* KCu(CO3)F (Pmc21): r2SCAN shear modulus 23.7 GPa, Young's modulus 62.8 GPa, Poisson ratio 0.32, density 3.35 g/cm³, hydrostatic bulk modulus 58.2 GPa, universal anisotropy index 0.71
* SmCuW2O8 (P-1): r2SCAN shear modulus 45 GPa, Young's modulus 118 GPa
* ordered Zr0.8Ti0.2N (I4/m): r2SCAN shear modulus 159 GPa, Young's modulus 396 GPa
* CaCu4As2 (R-3m): r2SCAN shear modulus 22 GPa, Young's modulus 62 GPa